First-principles data

Calculations on InSbO3 (space group R-3) with r2SCAN+rVV10 yield a total spin moment of 0.00 μB/formula unit.
With PBEsol+SOC, we obtain for Co3O6Rb (space group C2/m) (remark: other calculations of this phase find no net moment) a total spin moment of 2.00 μB/formula unit.
Calculations on As8Ho5InO32Tl2 (space group Pmm2) with r2SCAN+rVV10 (remark: 4f moments left out) yield a total spin moment of 0.00 μB/formula unit.
With r²SCAN, we obtain for PbSb2O6-type O6Sb2Sr (space group P-31m) a total spin moment of 0.00 μB/formula unit.
With rev-vdW-DF2, we obtain for Ca2CoO2Cl2 (space group I4/mmm) (remark: another spin order may be lower) a total spin moment of 2.04 μB/formula unit.
Calculations on Mo3Ni2Si3 (space group Cmcm) with r²SCAN yield a total spin moment of 0.00 μB/formula unit.
Calculations on GeO6Zr2 (space group P2/c) with r²SCAN yield a total spin moment of 0.00 μB/formula unit.
Calculations on NiSeSi (space group Pca21) with GGA-PBEsol yield a total spin moment of 0.00 μB/formula unit.
With HSE06+D3, we obtain for inverse spinel Fe2O4Ti (space group Imma) (remark: D3 may have made this false) a total spin moment of 0.00 μB/formula unit.
Calculations on Ca2LaO6V (space group P21/c) with PBE+U yield a total spin moment of 0.00 μB/formula unit.
Calculations on Ba2Cu2O3 (space group C2/m) with r²SCAN yield a total spin moment of 0.00 μB/formula unit.
With GGA-PBEsol, we obtain for Ti3ZnN (space group Pm-3m) a total spin moment of 0.00 μB/formula unit.
Calculations on CoRh (space group Pm-3m) with GGA-PBE yield a total spin moment of 3.18 μB/formula unit.
With r2SCAN+rVV10, we obtain for Br4CuRb (space group C2/c) a total spin moment of 0.00 μB/formula unit.
Calculations on As6O12W (space group R-3) with r²SCAN yield a total spin moment of 0.00 μB/formula unit.
With r²SCAN, we obtain for MgZnTi2O6 (space group P-1) a total spin moment of 0.00 μB/formula unit.
Calculations on Co5Mn (space group P4/mmm) with TASK (remark: doubtful) yield a total spin moment of 12.41 μB/formula unit.
Calculations on FeNbO6Sn2 (space group P4/mmm) with GGA-PBEsol (remark: another spin order may be lower) yield a total spin moment of 2.68 μB/formula unit.
Calculations on MoSc (space group P4/nmm) with r²SCAN yield a total spin moment of 0.00 μB/formula unit.
Calculations on Fe2Hf3 (space group P4/mmm) with r²SCAN yield a total spin moment of 0.00 μB/formula unit.
With HSE03, we obtain for Fe13CoIr2 (space group P4/mmm) (remark: another spin order may be lower) a total spin moment of 42.28 μB/formula unit.
With r²SCAN, we obtain for Ge3K2LiRbSi (space group Pnma) a total spin moment of 0.00 μB/formula unit.
With r²SCAN, we obtain for EuPdPb2 (space group Cmcm) a total spin moment of 0.00 μB/formula unit.
Calculations on MoTiV2 (space group Immm) with r²SCAN yield a total spin moment of 0.00 μB/formula unit.